Calculated properties

| Formula | Symmetry | Method | Current spin polarisation P [%] |
|---|---|---|---|
| IrCa4O6 | R-3c, no. 167 | r2SCAN | -100 |